Calculated properties

According to PBE, MgAg5 (P-3m1) has a total magnetic moment per atom of 0.00 μB per atom.
According to r2SCAN, BeB2P3 (Imm2) has a total magnetic moment per atom of 0.00 μB per atom.
According to r2SCAN, YPdAgGe2 (I-4m2) has a total magnetic moment per atom of 0.00 μB per atom.
According to r2SCAN, TaVO5 (Cmcm) has a total magnetic moment per atom of 0.00 μB per atom.
At the r2SCAN level, Ag2RaSnS4 (I-42m) shows a total magnetic moment per atom of 0.00 μB per atom.
At the r2SCAN level, La2SF4 (R-3m) shows a total magnetic moment per atom of 0.00 μB per atom.
According to r²SCAN+U, Cs2NiF6 (Fm-3m) has a total magnetic moment per atom of 0.00 μB per atom.
According to r²SCAN+rVV10, TlHg3O2F3 (R-3m) has a total magnetic moment per atom of 0.00 μB per atom.
According to r²SCAN+U, Ni7O8 (Cmmm) has a total magnetic moment per atom of 0.00 μB per atom.
According to r2SCAN, FeAl3O6 (Pc) has a total magnetic moment per atom of 0.00 μB per atom.
According to r²SCAN+rVV10, Zn4In3N5F2 (I-4m2) has a total magnetic moment per atom of 0.00 μB per atom.
According to r²SCAN+U, La4NiMn3O12 (R-3) has a total magnetic moment per atom of 0.65 μB per atom.
According to r²SCAN+rVV10, CuTe (R-3m) has a total magnetic moment per atom of 0.00 μB per atom.
According to HSE06+D3, Al(NH3)2Br3 (C2/m) has a total magnetic moment per atom of 0.00 μB per atom.
At the r²SCAN+U level, FeGe3O8 (Cmmm) shows a total magnetic moment per atom of 0.00 μB per atom.
According to r²SCAN+rVV10, LuSCl (Pmmn) has a total magnetic moment per atom of 0.00 μB per atom.
According to optB86b-vdW, Pt2Te3 (R-3c) has a total magnetic moment per atom of 0.00 μB per atom.
According to r²SCAN+rVV10, ordered Mg2.5Cd0.5As2 (P3m1) has a total magnetic moment per atom of 0.00 μB per atom.
According to r²SCAN+U, Rb2CrCl4 (Cmce) (remark: the magnetic order is undecided) has a total magnetic moment per atom of 0.57 μB per atom.
At the PBE level, L21 Zr2TiAl shows a total magnetic moment per atom of 0.00 μB per atom.
According to PBEsol, LaZn2Al2 (I4/mmm) has a total magnetic moment per atom of 0.00 μB per atom.
At the r2SCAN level, NiHf2S4 (C2/m) shows a total magnetic moment per atom of 0.00 μB per atom.
According to r2SCAN, NaCrH4 (P21/c) has a total magnetic moment per atom of 0.00 μB per atom.
At the r2SCAN level, KNaMgGeO4 (Pc) shows a total magnetic moment per atom of 0.00 μB per atom.